Computed values

When AlO$_6$Ta$_2$ (P4$_2$/mnm, tetragonal) is calculated with DFT (PBEsol), the unit cell volume (18 atoms) is 192.2 Å³.